DFT results

crystal	symmetry	system	theory	remark	κL ∥ a (within one 100 nm grain) [W/m·K]	κL ∥ b (within one 100 nm grain) [W/m·K]	c-axis κph within one 100 nm crystallite [W/m·K]
monoclinic BiRuSe	P2₁/c	at 600 K	r2SCAN	-	3.1	3.3	3.2
NbS2Br2	C2/m	at 600 K	r2SCAN+rVV10	-	2.1	2.9	0.62
orthorhombic ZnBeS₂	Pna2₁	at 600 K	r2SCAN	-	3.6	3.7	3.9
hexagonal Bi₃(TeO₆)(BO₃)	P6₃	at 600 K	r2SCAN	-	1.1	1.1	1.3
rhombohedral Mg₂NiCr₃S₈	R-3m	at 600 K	r2SCAN	metallic, and in good metals electrons carry most of the heat; the lattice part leaves out scattering by electrons, so may be too high	2.6	2.6	1.8
orthorhombic BaGeSe₃	Cmce	at 300 K	r2SCAN+rVV10	-	0.72	0.44	0.46
CrSe2	P63/mmc	at 300 K	r2SCAN+rVV10	-	18	18	1.2
olivine-type Mg₂SiSe₄	-	at 600 K	r2SCAN	-	0.93	1.2	1.6
rhombohedral NiGaF₆	R-3	at 600 K	r2SCAN+U	-	4.1	4.1	5.5
MgZnPtO4	Imma	at 300 K	r2SCAN	-	12	19	9.1
tetragonal SrCaTe₄	P4/nbm	at 300 K	r2SCAN+rVV10	-	1.5	1.5	1.0
Ga2GeO5	Cmcm	at 300 K	r2SCAN	-	3.2	2.7	3.9
orthorhombic neodymium oxytungstate	P2₁2₁2₁	at 300 K	r2SCAN	-	2.0	2.0	2.0
Mn4RhS8	C2/m	at 300 K	r2SCAN	-	3.5	4.4	3.5
monoclinic Cu₄MnSi₂S₇	C2	at 300 K	r2SCAN	-	2.0	1.9	1.8
rhombohedral Lu₆UO₁₂	R-3	at 600 K	r2SCAN	-	1.9	1.9	2.4
monoclinic Ca₃MnO₄	C2/m	at 300 K	r2SCAN+U	-	3.7	4.8	3.7
trigonal ScTiSbO₆	P-31c	at 600 K	r2SCAN	-	3.1	3.1	2.6
trigonal Mn₂PdO₆	P-31m	at 300 K	r2SCAN+U+rVV10	-	60	60	2.7
orthorhombic La₃FeO₆	Cmc2₁	at 600 K	r2SCAN+U	-	1.4	1.3	1.8
monoclinic nickel phosphorus triselenide	C2/m	at 300 K	r2SCAN+rVV10	-	6.5	6.1	1.2
monoclinic Sr₂YbSbO₆	P2₁/c	at 300 K	r2SCAN	-	2.6	2.5	2.5
kyanite-type Al₂GeO₅	-	at 300 K	r2SCAN	-	11	8.7	10
MnScGaS4	Pnma	at 600 K	r2SCAN	-	1.1	1.4	1.5
tetragonal Al₂CS	P-4m2	at 300 K	r2SCAN	-	46	46	29
orthorhombic strontium thiogallate	Fddd	at 300 K	r2SCAN	-	2.2	2.0	1.1
rhombohedral SrGe₇P₁₂	R-3	at 300 K	r2SCAN	-	0.99	0.99	0.68
monoclinic SrCoAs₂O₇	P2₁/c	at 300 K	r2SCAN+U	-	2.1	1.9	1.8
monoclinic BaCr(PO₄)₂	C2/m	at 300 K	r2SCAN+U	-	2.4	4.0	1.5
tetragonal La₂RhCuAs₂O₂	P-4m2	at 300 K	r2SCAN	metallic, and in good metals electrons carry most of the heat; the lattice part leaves out scattering by electrons, so may be too high	2.8	2.8	0.45
SrAlIO6	P-31c	at 600 K	r2SCAN	-	4.2	4.2	2.0
monoclinic BaAl₄O₇	C2/c	at 600 K	r2SCAN	-	2.4	2.7	4.3